Computed values

Y3SiN [Cmcm] was studied in r²SCAN, where its G equals 58.9 GPa, its elastic modulus equals 147 GPa, its negative ratio of transverse to axial strain equals 0.24, its volumetric mass density equals 4.91 g/cc, its bulk modulus (K) equals 95.0 GPa and its Ranganathan–Ostoja-Starzewski anisotropy index equals 0.28.
PdRhSr6 [Amm2] was studied in r2SCAN+rVV10, where its G equals 11.4 GPa, its elastic modulus equals 29.0 GPa, its negative ratio of transverse to axial strain equals 0.27, its volumetric mass density equals 4.06 g/cc, its bulk modulus (K) equals 19.7 GPa and its Ranganathan–Ostoja-Starzewski anisotropy index equals 0.39.
Within r2SCAN+rVV10, KFr2Sb [P4/nmm] is found to have a G of 8 GPa and an elastic modulus of 20 GPa.
Within r2SCAN+U, FeTa3P6O24 [R3] is found to have a G of 44.5 GPa, an elastic modulus of 110 GPa, a negative ratio of transverse to axial strain of 0.23, a volumetric mass density of 4.05 g/cc, a bulk modulus (K) of 65.1 GPa and a Ranganathan–Ostoja-Starzewski anisotropy index of 1.5.
Within r²SCAN, Fe10ScSi2 [Immm] is found to have a G of 87 GPa and an elastic modulus of 218 GPa.
Within r2SCAN+U, NiLiAsO4 [Imma] is found to have a G of 79 GPa and an elastic modulus of 202 GPa.
Within r²SCAN, Al2GaZr2 [Fdd2] is found to have a G of 77.6 GPa, an elastic modulus of 190 GPa, a negative ratio of transverse to axial strain of 0.23, a volumetric mass density of 5.53 g/cc, a bulk modulus (K) of 116 GPa and a Ranganathan–Ostoja-Starzewski anisotropy index of 0.11.
AgCoS2O8 [P-1] was studied in r2SCAN+U, where its G equals 25.4 GPa, its elastic modulus equals 64.0 GPa, its negative ratio of transverse to axial strain equals 0.26, its volumetric mass density equals 4.27 g/cc, its bulk modulus (K) equals 37.7 GPa and its Ranganathan–Ostoja-Starzewski anisotropy index equals 1.3.
Within r²SCAN, Ir3Fe [Pm-3m] is found to have a G of 162 GPa, an elastic modulus of 414 GPa, a negative ratio of transverse to axial strain of 0.28, a volumetric mass density of 19.1 g/cc, a bulk modulus (K) of 307 GPa and a Ranganathan–Ostoja-Starzewski anisotropy index of 0.65. Measurements on it find a density of 19.3 g/cm³ (chengdeite, X-ray density).
L21 InAu2Gd was studied in r²SCAN, where its G equals 22.3 GPa, its elastic modulus equals 62.1 GPa, its negative ratio of transverse to axial strain equals 0.39, its volumetric mass density equals 12.9 g/cc, its bulk modulus (K) equals 97.1 GPa and its Ranganathan–Ostoja-Starzewski anisotropy index equals 0.45.
SrPdF6 [R-3] was studied in r²SCAN, where its G equals 8.6 GPa, its elastic modulus equals 22.6 GPa, its negative ratio of transverse to axial strain equals 0.31, its volumetric mass density equals 4.21 g/cc, its bulk modulus (K) equals 19.0 GPa and its Ranganathan–Ostoja-Starzewski anisotropy index equals 24.
Pd5Co3 [P4/mmm] was studied in r²SCAN, where its G equals 65 GPa and its elastic modulus equals 175 GPa.
Within r²SCAN, Cu2LiP2 [I4/mmm] is found to have a G of 41 GPa and an elastic modulus of 108 GPa.
Within r²SCAN, RuTi5 [P4/mmm] is found to have a G of 61.2 GPa, an elastic modulus of 159 GPa, a negative ratio of transverse to axial strain of 0.30, a volumetric mass density of 5.75 g/cc, a bulk modulus (K) of 130 GPa and a Ranganathan–Ostoja-Starzewski anisotropy index of 0.51.
Within r²SCAN, V3NiP4 [Pm] is found to have a G of 103 GPa, an elastic modulus of 244 GPa, a negative ratio of transverse to axial strain of 0.18, a volumetric mass density of 5.26 g/cc, a bulk modulus (K) of 124 GPa and a Ranganathan–Ostoja-Starzewski anisotropy index of 0.48.
Ga3Ru4Fe [I4/mmm] was studied in r²SCAN, where its G equals 113 GPa, its elastic modulus equals 291 GPa, its negative ratio of transverse to axial strain equals 0.29, its volumetric mass density equals 10.4 g/cc, its bulk modulus (K) equals 231 GPa and its Ranganathan–Ostoja-Starzewski anisotropy index equals 0.33.
In2AgMg8 [P4/mmm] was studied in r²SCAN, where its G equals 23.2 GPa, its elastic modulus equals 59.3 GPa, its negative ratio of transverse to axial strain equals 0.28, its volumetric mass density equals 3.59 g/cc, its bulk modulus (K) equals 45.2 GPa and its Ranganathan–Ostoja-Starzewski anisotropy index equals 0.34.
Within r²SCAN, CuNaF4 [I4/mcm] is found to have a G of 20.3 GPa and an elastic modulus of 52.6 GPa.
Within r²SCAN, GdUTe4 [Imm2] is found to have a G of 29 GPa and an elastic modulus of 72 GPa.
IrYAs [P-62m] was studied in r²SCAN, where its G equals 64.5 GPa, its elastic modulus equals 170 GPa, its negative ratio of transverse to axial strain equals 0.32, its volumetric mass density equals 10.8 g/cc, its bulk modulus (K) equals 154 GPa and its Ranganathan–Ostoja-Starzewski anisotropy index equals 0.05.
BiCr3B4O12 [R32] was studied in r2SCAN+U, where its G equals 79.2 GPa, its elastic modulus equals 209 GPa, its negative ratio of transverse to axial strain equals 0.32, its volumetric mass density equals 5.05 g/cc, its bulk modulus (K) equals 179 GPa and its Ranganathan–Ostoja-Starzewski anisotropy index equals 1.2.
Within r²SCAN, NiTiSc [Pnma] is found to have a G of 43.0 GPa, an elastic modulus of 114 GPa, a negative ratio of transverse to axial strain of 0.33, a volumetric mass density of 5.01 g/cc, a bulk modulus (K) of 113 GPa and a Ranganathan–Ostoja-Starzewski anisotropy index of 0.50.
Within r²SCAN, SnRh4Co4Mn4Sb3 [P4mm] is found to have a G of 82 GPa and an elastic modulus of 214 GPa.
Zn3La3Si [Imm2] was studied in r²SCAN, where its G equals 24.8 GPa, its elastic modulus equals 64.5 GPa, its negative ratio of transverse to axial strain equals 0.30, its volumetric mass density equals 5.91 g/cc, its bulk modulus (K) equals 53.4 GPa and its Ranganathan–Ostoja-Starzewski anisotropy index equals 0.39.
Within r2SCAN+U, PtMn2Ba4O10 [Cmce] is found to have a G of 51.4 GPa, an elastic modulus of 133 GPa, a negative ratio of transverse to axial strain of 0.29, a volumetric mass density of 6.86 g/cc, a bulk modulus (K) of 105 GPa and a Ranganathan–Ostoja-Starzewski anisotropy index of 0.12.
Within r²SCAN, V13Al3 [Amm2] is found to have a G of 74.4 GPa, an elastic modulus of 190 GPa, a negative ratio of transverse to axial strain of 0.28, a volumetric mass density of 5.50 g/cc, a bulk modulus (K) of 143 GPa and a Ranganathan–Ostoja-Starzewski anisotropy index of 0.25.
Within r²SCAN, Sr3CaSi8 [R32] is found to have a G of 33 GPa and an elastic modulus of 84 GPa.
Within r²SCAN, Sn3AuAs2 [Immm] is found to have a G of 27.9 GPa, an elastic modulus of 74.1 GPa, a negative ratio of transverse to axial strain of 0.33, a volumetric mass density of 8.28 g/cc, a bulk modulus (K) of 70.9 GPa and a Ranganathan–Ostoja-Starzewski anisotropy index of 2.1.
Within r²SCAN, AlPd4Y5 [P4/mmm] is found to have a G of 34.7 GPa, an elastic modulus of 92.1 GPa, a negative ratio of transverse to axial strain of 0.33, a volumetric mass density of 6.81 g/cc, a bulk modulus (K) of 88.4 GPa and a Ranganathan–Ostoja-Starzewski anisotropy index of 0.01.
La6P3OS2 [C2/m] was studied in r2SCAN+rVV10, where its G equals 47.9 GPa, its elastic modulus equals 121 GPa, its negative ratio of transverse to axial strain equals 0.26, its volumetric mass density equals 5.58 g/cc, its bulk modulus (K) equals 85.3 GPa and its Ranganathan–Ostoja-Starzewski anisotropy index equals 0.79.
PbCu6O2(SeO3)2Cl5 [C2/m] was studied in r2SCAN+U, where its G equals 11 GPa and its elastic modulus equals 30 GPa.
Within r²SCAN, Ga2InNi9 [P4/mmm] is found to have a G of 83.5 GPa, an elastic modulus of 219 GPa, a negative ratio of transverse to axial strain of 0.31, a volumetric mass density of 9.33 g/cc, a bulk modulus (K) of 192 GPa and a Ranganathan–Ostoja-Starzewski anisotropy index of 1.2.